DFT results

With r2SCAN+rVV10, we obtain for LiMgBr3 (C2/m) a field gradient Vzz (Li) of 0.037 ×10²¹ V/m², a field gradient's asymmetry (Li) of 0.20, a quadrupole coupling size (Li) of 0.036 MHz, a highest NQR line (Li) of 0.018 MHz, a field gradient Vzz (Mg) of 0.34 ×10²¹ V/m² and a field gradient's asymmetry (Mg) of 0.20. With DFT (r2SCAN), we obtain for TiAl$_{5}$ (Cmmm) a field gradient Vzz (Ti) of -1.31 ×10²¹ V/m², a field gradient's asymmetry (Ti) of 0.08, a quadrupole coupling size (Ti) of 7.81 MHz and a highest NQR line (Ti) of 1.67 MHz. Calculations on Ca$_{2}$YZn$_{6}$ (P6/mmm) with DFT (r2SCAN) yield a field gradient Vzz (Zn) of 7.54 ×10²¹ V/m², a field gradient's asymmetry (Zn) of 0.34, a quadrupole coupling size (Zn) of 22.3 MHz and a highest NQR line (Zn) of 6.53 MHz. Calculations on YAsS (I4/mmm) with DFT (r2SCAN) yield a field gradient Vzz (Y) of 2.15 ×10²¹ V/m², a field gradient's asymmetry (Y) of 0.00, a field gradient Vzz (As) of -31.4 ×10²¹ V/m², a field gradient's asymmetry (As) of 0.11, a quadrupole coupling size (As) of 236 MHz and a highest NQR line (As) of 118 MHz. With DFT (r2SCAN), we obtain for TlCuNpS$_{3}$ (Cmcm) a field gradient Vzz (Tl) of 3.54 ×10²¹ V/m², a field gradient's asymmetry (Tl) of 0.61, a field gradient Vzz (Cu) of 0.81 ×10²¹ V/m², a field gradient's asymmetry (Cu) of 0.57, a quadrupole coupling size (Cu) of 4.29 MHz and a highest NQR line (Cu) of 2.26 MHz. Calculations on Ca$_{4}$CuAg (C2/c) with DFT (r2SCAN) yield a field gradient Vzz (Cu) of 1.88 ×10²¹ V/m², a field gradient's asymmetry (Cu) of 0.59, a quadrupole coupling size (Cu) of 9.98 MHz, a highest NQR line (Cu) of 5.27 MHz, a field gradient Vzz (Ag) of 1.23 ×10²¹ V/m² and a field gradient's asymmetry (Ag) of 0.21. With DFT (r2SCAN), we obtain for Hf$_{2}$Mn$_{2}$Si$_{2}$C (C2/m) a field gradient Vzz (Hf) of -5.25 ×10²¹ V/m², a field gradient's asymmetry (Hf) of 0.88, a quadrupole coupling size (Hf) of 428 MHz, a highest NQR line (Hf) of 84.1 MHz, a field gradient Vzz (Mn) of -3.58 ×10²¹ V/m² and a field gradient's asymmetry (Mn) of 0.78. Calculations on Sc$_{2}$Co$_{2}$Ge$_{2}$C (C2/m) with DFT (r2SCAN) yield a field gradient Vzz (Sc) of -1.03 ×10²¹ V/m², a field gradient's asymmetry (Sc) of 0.52, a quadrupole coupling size (Sc) of 5.48 MHz, a highest NQR line (Sc) of 1.14 MHz, a field gradient Vzz (Co) of 2.54 ×10²¹ V/m² and a field gradient's asymmetry (Co) of 0.39. Calculations on RbBeVO4 (Pna21) with DFT (r2SCAN) yield a field gradient Vzz (Rb) of 3.14 ×10²¹ V/m², a field gradient's asymmetry (Rb) of 0.37, a quadrupole coupling size (Rb) of 10.1 MHz, a highest NQR line (Rb) of 5.18 MHz, a field gradient Vzz (Be) of 0.069 ×10²¹ V/m² and a field gradient's asymmetry (Be) of 0.67. With DFT (r2SCAN), we obtain for Ca2Cu3Ge2 (C2/m) a field gradient Vzz (Ca) of 1.56 ×10²¹ V/m², a field gradient's asymmetry (Ca) of 0.19, a quadrupole coupling size (Ca) of 1.54 MHz, a highest NQR line (Ca) of 0.329 MHz, a field gradient Vzz (Ge) of 11.3 ×10²¹ V/m² and a field gradient's asymmetry (Ge) of 0.74. Calculations on BaAu$_{4}$Sn$_{12}$ (Im$\bar{3}$) with DFT (r2SCAN) yield a field gradient Vzz (Ba) of 0.00 ×10²¹ V/m², a field gradient Vzz (Sn) of -9.13 ×10²¹ V/m² and a field gradient's asymmetry (Sn) of 0.63. With DFT (r2SCAN), we obtain for LaRhAs (P63/mmc) a field gradient Vzz (La) of -4.68 ×10²¹ V/m², a field gradient's asymmetry (La) of 0.00, a quadrupole coupling size (La) of 23.3 MHz, a highest NQR line (La) of 4.99 MHz, a field gradient Vzz (Rh) of 8.19 ×10²¹ V/m² and a field gradient's asymmetry (Rh) of 0.00. Calculations on Rb2SnTe3O12 (R-3m) with DFT (r2SCAN) yield a field gradient Vzz (Te) of -17.4 ×10²¹ V/m² and a field gradient's asymmetry (Te) of 0.26. With DFT (r2SCAN), we obtain for Ca$_{4}$RhN (C2/c) a field gradient Vzz (Rh) of 4.87 ×10²¹ V/m², a field gradient's asymmetry (Rh) of 0.10, a field gradient Vzz (N) of -0.82 ×10²¹ V/m², a field gradient's asymmetry (N) of 0.93, a quadrupole coupling size (N) of 0.404 MHz and a highest NQR line (N) of 0.397 MHz. Calculations on CuAu$_{2}$ (C2/m) with DFT (r2SCAN) yield a field gradient Vzz (Cu) of -1.20 ×10²¹ V/m², a field gradient's asymmetry (Cu) of 0.00, a quadrupole coupling size (Cu) of 6.39 MHz and a highest NQR line (Cu) of 3.20 MHz. With r2SCAN+rVV10, we obtain for Ag$_{2}$Sn$_{3}$Se$_{4}$ (C2/m) a field gradient Vzz (Ag) of 2.58 ×10²¹ V/m² and a field gradient's asymmetry (Ag) of 0.46. With DFT (r2SCAN), we obtain for CuZn$_{2}$AlS$_{4}$ (I$\bar{4}$2m) a field gradient Vzz (S) of -2.85 ×10²¹ V/m², a field gradient's asymmetry (S) of 0.68, a quadrupole coupling size (S) of 4.78 MHz and a highest NQR line (S) of 2.56 MHz. With DFT (r2SCAN), we obtain for BaNiCuP$_{2}$ (I$\bar{4}$m2) a field gradient Vzz (P) of -1.19 ×10²¹ V/m² and a field gradient's asymmetry (P) of 0.98. With DFT (r2SCAN), we obtain for ScHf4Co5 (P4/mmm) a field gradient Vzz (Sc) of -0.72 ×10²¹ V/m², a field gradient's asymmetry (Sc) of 0.00, a quadrupole coupling size (Sc) of 3.85 MHz and a highest NQR line (Sc) of 0.825 MHz. With r2SCAN+rVV10, we obtain for KLi3U2Se6 (C2/m) a field gradient Vzz (K) of -1.40 ×10²¹ V/m², a field gradient's asymmetry (K) of 0.29, a quadrupole coupling size (K) of 2.05 MHz and a highest NQR line (K) of 1.04 MHz. Calculations on Cs$_{2}$NbTeS$_{2}$ (C2/m) with r2SCAN+rVV10 yield a field gradient Vzz (Nb) of -9.64 ×10²¹ V/m², a field gradient's asymmetry (Nb) of 0.77, a quadrupole coupling size (Nb) of 74.6 MHz, a highest NQR line (Nb) of 11.8 MHz, a field gradient Vzz (Te) of -5.68 ×10²¹ V/m² and a field gradient's asymmetry (Te) of 0.37. With DFT (r2SCAN), we obtain for Sr$_{2}$PdZn$_{4}$Si$_{3}$ (P$\bar{4}$m2) a field gradient Vzz (Sr) of 1.47 ×10²¹ V/m², a field gradient's asymmetry (Sr) of 0.10, a quadrupole coupling size (Sr) of 10.8 MHz, a highest NQR line (Sr) of 1.80 MHz, a field gradient Vzz (Pd) of 8.33 ×10²¹ V/m² and a field gradient's asymmetry (Pd) of 0.00. Calculations on Cs$_{2}$LiGaBi$_{2}$ (Ibam) with r2SCAN+rVV10 yield a field gradient Vzz (Cs) of -2.73 ×10²¹ V/m², a field gradient's asymmetry (Cs) of 0.51, a quadrupole coupling size (Cs) of 0.227 MHz, a highest NQR line (Cs) of 0.047 MHz, a field gradient Vzz (Li) of 0.084 ×10²¹ V/m² and a field gradient's asymmetry (Li) of 0.72. Calculations on YScAu$_{6}$ (C2/m) with DFT (r2SCAN) yield a field gradient Vzz (Y) of 2.28 ×10²¹ V/m², a field gradient's asymmetry (Y) of 0.48, a field gradient Vzz (Sc) of -0.62 ×10²¹ V/m², a field gradient's asymmetry (Sc) of 0.26, a quadrupole coupling size (Sc) of 3.32 MHz and a highest NQR line (Sc) of 0.707 MHz.